First-principles data

We ran r2SCAN on ordered CaRuSn<sub>0.5</sub>Si<sub>0.5</sub> (space group P4mm) and found that its volume of the unit cell is 131.8 Å³ and its number of atoms in the cell is 6. When Cs2KOsO6 (space group P4mm) is calculated with r2SCAN, the cell volume V is 200.3 Å³, the number of formula units Z is 1 and the volume per atom is 20.03 Å³.